C12H17IO3 (#4) by r²SCAN+rVV10 → V_zz(I) 96.0 ×10²¹ V/m², η of the EFG at I 0.05, magnitude of e²qQ/h at the I site 1597 MHz, highest nuclear quadrupole resonance frequency of iodine 479 MHz
huntite-type cerium scandium borate by r²SCAN+U shifted to the HSE06 gap → direct-transition absorption onset at α = 1 × 10⁴ cm⁻¹ 5.91 eV, calculated onset energy in excess of the band gap E_g 1.13 eV, direct-transition absorption onset at α = 10 × 10⁴ cm⁻¹ 8.04 eV, coefficient of direct absorption for 589 nm light 0.00 per μm, limiting efficiency of a 0.5-micrometre-thick solar cell based on the direct absorption spectrum 0.0 %